Computed values

Nb7Mo5 (Cmmm) by r²SCAN -> cell volume (Z = 2) 405.6 Å³
SrLaAsSe (P2_1/m) by GGA-PBEsol -> cell volume 235.6 Å³, number of atoms in the cell 8
cattierite (cobalt disulfide) by GGA-PBE -> cell volume (Z = 4) 167.2 Å³, volume per atom 13.93 Å³
KDy2CuO4 (P-3m1) by r2SCAN+U -> cell volume 125.2 Å³, number of formula units Z 1